crystal; symmetry; system; method; remark; result
CaZr4Pd5; P4/mmm; -; r2SCAN; -; "reflectance dip wavelength 410 nm; dip reflectivity R_dip 29 %"
wurtzite ZnO; -; Si_Zn–N_O center; r2SCAN; -; binding energy (> 0 is attractive) for (N_O–Si_Zn) (q = +1) formed from N_O (q = -1) + Si_Zn (q = +2) 1.60 eV
SrNdAlGeO6; C2/c; -; r2SCAN; -; "density ρ 6.56 g/cm^3; energy relative to competing phases 23 meV per atom"
La5Cu4As4O4Cl2; I4/mmm; -; r2SCAN; -; Cl 3p partial density of states at the Fermi level per eV per Cl atom 0.001
Zr2Ni6Ga; P-3m1; -; r2SCAN; -; "electron occupation of the 4p subshell per gallium atom 2.6; occupied Ga 4p band center relative to the Fermi level -3.71 eV"
Li15Si4; I-43d; -; r2SCAN; -; "ε2^inter(3 eV) 9.6; ε2^inter(5 eV) 5.8"
C4H18N2O9P2; P-1; -; r2SCAN+rVV10; -; formation enthalpy -0.93 eV/atom
ZnIn2SeS3; P1; electrons; r2SCAN + SOC; -; "thermoelectric power (TEP) at room temperature with doping of 1e+18 per cubic centimetre -290 μV K⁻¹; thermoelectric power (TEP) at room temperature with doping of 1e+19 per cubic centimetre -119 μV K⁻¹; thermoelectric power (TEP) at room temperature with doping of 1e+20 per cubic centimetre -32 μV K⁻¹"
CaPtSbO6; P-31c; -; r2SCAN; -; "lattice vibrational free energy at 50 K 68 meV per atom; lattice vibrational free energy at 100 K 66 meV per atom; lattice vibrational free energy at 200 K 57 meV per atom; lattice vibrational free energy at 298 K 41 meV per atom; lattice vibrational free energy at 600 K -44 meV per atom; lattice vibrational free energy at 1000 K -212 meV per atom"
KNaTe; Pnma; -; r2SCAN+rVV10; -; "C11 33.2 GPa; C12 13.1 GPa; C13 10.6 GPa; C22 38.2 GPa; C23 18.2 GPa; C33 29.7 GPa"
CrPt5P; P4/mmm; parallel spins; PBEsol; -; "a-axis lattice constant 3.889 angstrom; c-axis length 6.836 angstrom; density ρ 17.00 g/cm^3; mean nearest-neighbor separation 2.516 angstrom"
In3Al3P2Sb4; P1; -; r2SCAN; -; "calculated largest energy gap near the Fermi level 0.350 eV; calculated energy of the lowest unoccupied state relative to the highest occupied state 0.350 eV"
AgTe3; Im-3m; -; r2SCAN+rVV10; -; "shear modulus G 24 GPa; Young's modulus 64 GPa"
HfFePdAl; F-43m; -; r2SCAN; -; "spectral reflectance R(λ) at 450 nm 41 %; spectral reflectance R(λ) at 550 nm 46 %; spectral reflectance R(λ) at 633 nm 44 %; spectral reflectance R(λ) at 650 nm 44 %"
Mg3Pt2Au; P4/mmm; +1.5% biaxial strain parallel to (110); r2SCAN; -; minimum optical phonon frequency ω_min at the Γ point (imaginary modes negative) 54.11 cm⁻¹
MgNiMnO4; Pmma; -; r2SCAN+U; -; "shear modulus G 90 GPa; Young's modulus 223 GPa"
In6WO12; R-3; -; r2SCAN; -; "elastic compliance sum S11 + S12 at 0 K 3.79 1/TPa; S13 at 0 K -1.68 1/TPa; S33 at 0 K 5.01 1/TPa"
La2InN3; C2/c; -; r2SCAN; -; "shear modulus G 47.6 GPa; Young's modulus 122 GPa; Poisson's ratio 0.29; density ρ 6.92 g/cm^3; bulk modulus 91.6 GPa; universal elastic anisotropy (AU) 0.82"
Cs2Sc7CCl18; R-3; -; r2SCAN+rVV10; -; magnetization M 0.04 μ_B/atom
Y2O2Se; P63/mmc; -; r2SCAN + SOC; -; "energy separation of the spin-split valence bands 0.00 meV; valence-band linear Rashba/Dresselhaus spin-splitting coefficient 0.00 eV Å; spin-splitting energy ΔE (CB) 0.00 meV; conduction band spin splitting parameter αc 0.00 eV Å"
Li2MgCdSb2; P-4m2; -; PET-MAD-S 1.6+D3(BJ) (machine-learned potential); -; "G_Hill 28.49 GPa; Hill Young's modulus EH 69.55 GPa; c11 82.20 GPa; c12 15.44 GPa; c13 26.67 GPa; c33 71.29 GPa"
BaHfSe3; P-1; -; PBEsol; without LO-TO splitting; ω_max(Γ) 228 cm⁻¹
Tl2Y2PaS6; C2/m; -; HSE06; -; calculated Eg 2.05 eV
Cu2FeSiS4; Pmn21; -; r2SCAN; -; separation of the two highest valence bands in the VBM spin channel 0.00 eV
BaMg3Sn3; P21/m; -; r2SCAN; -; N(EF) 0.19 per eV per atom
(301) ZrW4O12 surface; I4/mmm; O termination above half a layer of W and 2 O; r2SCAN; -; workfunction 4.05 eV
Na3Ce2NpS6; C2/m; -; r2SCAN; -; "b-axis hole effective mass 43 m_0; mh* (∥ a) 44 m_0"
C12H14Cl2N2Pd; P-1; -; r2SCAN+rVV10; -; volume per atom 10.3 Å^3/atom
Sr2MgAg; Fm-3m; Cd_Mg center, on 1 of 8 sublattice sites; r2SCAN; -; "a-axis lattice constant 8.073 angstrom; average distance from the dopant site to its 8 nearest neighbors 3.430 angstrom; relative change in mean atomic volume -0.651 %"
a-GeO2; -; -; r2SCAN+rVV10; "a learned potential made the glass; this method failed its lab check; its conductivities tend to be low"; "thermal conductivity (Allen-Feldman, 100 K) 0.360 W/mK; thermal conductivity (Allen-Feldman, 150 K) 0.450 W/mK; thermal conductivity (Allen-Feldman, 200 K) 0.504 W/mK; thermal conductivity (Allen-Feldman, 250 K) 0.539 W/mK; thermal conductivity (Allen-Feldman, 400 K) 0.600 W/mK; thermal conductivity (Allen-Feldman, 500 K) 0.621 W/mK"
TiRu6Si5; Cmmm; -; r2SCAN; -; "color coordinate L* 73; a* value 0.00; b* (CIELAB color) -5; C* 5"
Pd2P; P31m; H_i (q = 0) center, supercell size: 27 atoms, chemical potential limit: P-rich; rMS-RPBEl; doubtful: it includes the strain energy of another functional's geometry; formation energy E_f 0.97 eV